Calculated properties

r2SCAN+U predicts that Na3MnGa3O8 in R-3m has an electron mass (in the ab plane) of 1.4 m_e and an electron mass (along c) of 2.9 m_e.